First-principles data

We ran r²SCAN with HSE06 band edges on an oxygen interstitial in CaAs2O6 (space group P-31m, No. 162) (remark: further charges may be stable) and found that its number of unpaired spins in charge state +3 is 1, its number of unpaired spins in charge state +1 is 1, its number of unpaired spins in charge state 0 is 0.00 and its number of unpaired spins in charge state -2 is 0.00.
When electrons in WY6O12 (space group R-3, No. 148) is calculated with HSE06 + SOC (remark: The electrons are so heavy that they may hop rather than move in bands, which the calculation assumes), the Seebeck coefficient α for a doping density of 1e+18/cm³ at 600 K is -772 μV K⁻¹, the Seebeck coefficient α for a doping density of 1e+19/cm³ at 600 K is -573 μV K⁻¹, the Seebeck coefficient α for a doping density of 1e+20/cm³ at 600 K is -374 μV K⁻¹ and the Seebeck coefficient α for a doping density of 1e+21/cm³ at 600 K is -169 μV K⁻¹.
When Mg3IrIn3 (space group P63/mmc) is calculated with r²SCAN, the λ at the reflectance dip is 520 nm and the dip reflectivity R_dip is 62 %.
When Rh2ZrSn (space group Pmmn) is calculated with r²SCAN, the reflectance at 450 nm is 51 %, the reflectance at 550 nm is 50 %, the reflectance at 633 nm is 48 % and the reflectance at 650 nm is 48 %.
When TlBaSCl (space group R3m) is calculated with r²SCAN+rVV10 shifted to the HSE06 gap, the direct absorption onset at α = 1 μm⁻¹ is 3.69 eV, the computed E_onset − Eg is 0.24 eV, the direct absorption onset at α = 10 μm⁻¹ is 4.00 eV, the direct optical absorption coefficient α at λ = 589 nm is 0.00 per μm and the maximum theoretical PV efficiency for a 0.5-micrometer-thick absorber (direct absorption only) is 0.8 %.
When ReO3F (space group P2/c, No. 13) is calculated with HSE06, the ion-clamped dielectric constant is 3.23, the refraction index is 1.80, the birefringence Δn is 0.151, the below-gap reflectance is 0.081 and the electronic polarizability is 6.87 Å³ per formula unit.
When Eu2SnS4 (space group Pbam) is calculated with r²SCAN+U, the average spin moment per Eu atom including induced moments is 6.97 μB.
When Th3PN3 (space group R-3, No. 148) is calculated with r²SCAN + SOC, the SOC-induced valence-band spin splitting is 0.00 meV, the valence-band spin-splitting constant is 0.00 eV Å, the SOC-induced conduction-band spin splitting is 0.00 meV and the spin-splitting strength α in the conduction band is 0.00 eV Å.
When Fe2AuAl (space group P4mm) is calculated with r²SCAN, the net μ_spin (SOC) is 5.24 μB per formula unit.
We ran r²SCAN+rVV10 and r²SCAN on In2SnSe5 (space group P1) and found that its maximum longitudinal piezoelectric modulus e is 0.41 C m⁻², its largest longitudinal piezoelectric charge coefficient is 15.8 pC/N, its maximum shear piezoelectric response d_shear is 28.9 pC/N, its magnitude of the hydrostatic piezoelectric strain constant is 3.5 pC/N, its maximum longitudinal g coefficient is 163 mV m/N and its maximum thickness-mode electromechanical coupling coefficient k_t² is 3.4 %.
We ran rVV10 on O1-NiO2 (applied [1-100]–[0001] shear of +3.6%) (remark: doubtful: it relaxed to a cell whose proportions differ from the given one's by over 8%) and found that its strain energy is 0.433 meV atom⁻¹ and its shear stress component is 0.363 GPa.
We ran PBEsol on HSE06 bands + SOC on holes in zinc-blende GaN (space group F-43m, No. 216) and found that its maximum phonon energy is 91 meV.
We ran r²SCAN on Sc6Co7Al16 (space group Fm-3m) and found that its elastic shear modulus is 89.9 GPa, its elastic modulus is 220 GPa, its Poisson's ratio (μ) is 0.22, its ρ is 4.30 g/cm^3, its incompressibility K is 131 GPa and its universal anisotropy is 0.20.
We ran an optimally tuned hybrid (PBE-based) on zinc-blende GaAs (space group F-43m, No. 216) and found that its tuned short-range Hartree–Fock exchange fraction is 25.3 % and its spread of the WF selected for tuning is 3.67 Å².
We ran r²SCAN+rVV10 and r²SCAN on NbOCl3 (space group P-421m, No. 113) (remark: signs depend on the cell's orientation) and found that its e14 coefficient is 0.00 C m⁻² and its e36 coefficient is 0.03 C m⁻².
When the (110) face of FeRuTiGe (space group F-43m, No. 216) (t_film = 6.2 Å) is calculated with r²SCAN+rVV10 (remark: doubtful), the γ_surf is 2.50 J/m².
We ran r²SCAN+rVV10 on HfPb3Tl2Se6 (space group C2/m, No. 12) and found that its convex hull distance ΔE_hull is 48 meV atom⁻¹, its cohesive energy is 3.88 eV per atom, its ρ is 8.16 g/cm^3 and its formation energy E_f calculated with spin–orbit coupling (SOC) is -0.735 eV per atom.
We ran r²SCAN with HSE06 band edges on a sodium-site vacancy in CdNaAs (space group Pnma, No. 62) (at the defect's most favorable μ limit) and found that its ΔEf(q = 0) with the Fermi energy at the VBM is 0.64 eV and its ΔEf(q = -1) with the Fermi energy at the VBM is 0.66 eV.
We ran r²SCAN+rVV10 with HSE06 band edges on Pnma SrGd2O4(100) on P63/mmc MoSe2(0001) (remark: 4f levels left out) and found that its valence band offset Ev(film) − Ev(substrate) is 0.127 eV and its conduction band offset Ec(film) − Ec(substrate) is 3.81 eV.
We ran r²SCAN with HSE06 band edges on a crystalline IrRe electrode on a-Al2O3, with 4.5 O/nm² at the interface (remark: a learned potential made the glass; doubtful) and found that its hole Schottky barrier is 2.868 eV.
When the 119Sn Mössbauer spectrum of BiSn3Pd4Ca2 (space group P-4m2, No. 115) is calculated with r²SCAN, the site-averaged isomer shift δIS (CaSnO3 or SnO2 reference) is 1.87 mm/s.
We ran r²SCAN+rVV10 with HSE06 band edges on Ag on Mg's site in AgMg2AlSe4 (space group I-42m) (in the growth that favours it most) and found that its ΔEf(q = 0) with the Fermi energy at the VBM is 0.72 eV and its ΔEf(q = -1) with the Fermi energy at the VBM is 1.72 eV.
We ran r²SCAN shifted to the HSE06 gap on Li4K2AsP (space group Pmm2, No. 25) and found that its computed E_onset − Eg is 0.56 eV, its direct absorption onset at α = 10 μm⁻¹ is 2.80 eV, its direct optical absorption coefficient α at λ = 589 nm is 1.5 per μm and its maximum theoretical PV efficiency for a 0.5-micrometer-thick absorber (direct absorption only) is 20.1 %.
When ZrS2O8 (space group Pnma, No. 62) is calculated with r²SCAN, the band-gap shift per unit pressure is 29.9 meV/GPa, the computed band gap volume deformation potential is -2.48 eV and the incompressibility K is 82.8 GPa.
We ran r²SCAN on the (01-18) face of ordered Na0.5Li0.5Sn (space group R-3m, No. 166) (remark: perhaps lowered by a distortion) and found that its γ_surf is 0.36 J/m².
When Sc7La (space group Fm-3m, No. 225) is calculated with r²SCAN, the electronic density of states at the Fermi level N(EF) is 1.44 per eV per atom.
We ran r²SCAN shifted to the HSE06 gap on PuPb2AgO6 (space group R3, No. 146) and found that its long-wavelength index of refraction is 2.64, its ion-clamped dielectric constant is 6.99, its index of refraction n for 589 nm light is 3.02, its optical birefringence (λ → ∞) is 0.078, its 589 nm birefringence is 0.088 and its direct absorption onset at α = 1 μm⁻¹ is 2.34 eV.
We ran r²SCAN on GaMn (space group R-3m, No. 166) (at 600 kelvin) (remark: metallic, and in good metals electrons carry most of the heat; the lattice part leaves out scattering by electrons, so may be too high) and found that its lattice thermal conductivity is 0.98 W/m-K, its isotopically pure lattice thermal conductivity is 0.98 W/m-K, its lattice thermal conductivity at a crystallite size of 100 nm is 0.91 W/m-K, its phonon thermal diffusivity Dph is 0.35 mm²/s, its constant-volume heat capacity is 2.80 MJ/(m³ K) and its specific-heat-weighted anharmonic phonon linewidth in percent of frequency is 5.2.
When IGZO glass (Zn:In:Ga = 65:30:5) is calculated with r²SCAN+rVV10 (remark: a learned potential made the glass; this method failed its lab check; its conductivities tend to be low), the harmonic Allen-Feldman heat conductivity at 300 K is 0.777 W/m-K and the thermal diffusivity coefficient at 300 K is 0.293 mm²/s.
When ZnAgPd6 (space group P4/mmm, No. 123) is calculated with r²SCAN, the E_form is -0.18 eV per atom.
When SnPbRb2Sb2 (space group P3m1, No. 156) is calculated with r²SCAN+rVV10, the convex hull distance ΔE_hull is 5 meV atom⁻¹, the cohesive energy is 2.72 eV per atom, the ρ is 5.27 g/cm^3 and the formation energy E_f calculated with spin–orbit coupling (SOC) is -0.416 eV per atom.
When PtNi7Si8 (space group P-1, No. 2) is calculated with r²SCAN, the average QTAIM atomic volume of Ni is 12.0 Å^3, the average QTAIM atomic volume of Pt is 20.0 Å^3 and the average QTAIM atomic volume of Si is 11.7 Å^3.